Calculated properties

Nb5WCo4 [P4/mmm], +0.75% [001] uniaxial strain by SOGGA => atomic volume 14.3 Å3/atom
SnGeO3 [R-3] by rev-vdW-DF2 => atomic volume 15.1 Å3/atom
La3CePt16In4 [P-43m] by MACE-MPA-0 (machine-learned potential) => atomic volume 19.2 Å3/atom
Ba2CuAu [R3m] by PET-OMat-S (machine-learned potential) => atomic volume 39.8 Å3/atom